Computed values

formula; space group; theory; result
Zr4RuIr3; I4/mmm; r2SCAN; "distance to the convex hull 82 meV atom⁻¹; atomization energy per atom 7.13 eV per atom; N(EF) 0.59 per eV per atom; bare Sommerfeld coefficient 11.12 mJ/(mol K²); calculated density 12.15 g/cm^3; formation energy with SOC -0.822 eV per atom"
intermetallic Sr₃ZnAl₄; Pmmn; r2SCAN; "distance to the convex hull 14 meV atom⁻¹; atomization energy per atom 2.93 eV per atom; N(EF) 0.24 per eV per atom; bare Sommerfeld coefficient 4.48 mJ/(mol K²); calculated density 3.23 g/cm^3"